Computed values

Task: estimate the r2SCAN+rVV10, for the best-conducting or the mean polarisation result for NaTe3 (Cmcm).
Answer: E_pl of the lowest plasmon mode (best-conducting or average polarization) 4.63 eV

Q: What does r2SCAN, for the best-conducting or the mean polarisation give for CaPt2Al2 (P4/nmm)?
A: The E_pl of the lowest plasmon mode (best-conducting or average polarization) is 14.34 eV.

Q: What does r2SCAN+rVV10, for the best-conducting or the mean polarisation give for NaTa3O7 (I-4m2)?
A: The E_pl of the lowest plasmon mode (best-conducting or average polarization) is 2.28 eV.

Q: What does r2SCAN, for the best-conducting or the mean polarisation give for SrHg (Pm-3m)?
A: The E_pl of the lowest plasmon mode (best-conducting or average polarization) is 3.99 eV.

Q: What does r2SCAN, for the best-conducting or the mean polarisation give for SrPtN (P42/mmc, tetragonal)?
A: The E_pl of the lowest plasmon mode (best-conducting or average polarization) is 12.99 eV.

Q: What does r2SCAN+rVV10, for the best-conducting or the mean polarisation give for BaTh2Sb4Te2 (I4/mmm)?
A: The E_pl of the lowest plasmon mode (best-conducting or average polarization) is 13.84 eV.

Task: estimate the PBEsol, for the best-conducting or the mean polarisation result for SrTl2In2 (I4/mmm, tetragonal) (wavelength: 300, thickness: 10).
Answer: E_pl of the lowest plasmon mode (best-conducting or average polarization) 9.90 eV

Q: What does r2SCAN, for the best-conducting or the mean polarisation give for Mg3PdZn3Al2 (P-62m)?
A: The E_pl of the lowest plasmon mode (best-conducting or average polarization) is 12.51 eV.

Task: estimate the r2SCAN, for the best-conducting or the mean polarisation result for Heusler Pd2HfSn (Fm-3m, cubic).
Answer: E_pl of the lowest plasmon mode (best-conducting or average polarization) 13.28 eV

Task: estimate the r2SCAN, for the best-conducting or the mean polarisation result for Lu3B2N2 (R-3m).
Answer: E_pl of the lowest plasmon mode (best-conducting or average polarization) 17.88 eV

Task: estimate the r2SCAN, for the best-conducting or the mean polarisation result for BaSr2Cu6Al3 (P-3m1, trigonal) (remark: above a zero of ε1 at 3.14 eV that is too damped to count).
Answer: E_pl of the lowest plasmon mode (best-conducting or average polarization) 10.73 eV

Q: What does r2SCAN, for the best-conducting or the mean polarisation give for Sr2Pd2In (C2/c)?
A: The E_pl of the lowest plasmon mode (best-conducting or average polarization) is 6.85 eV.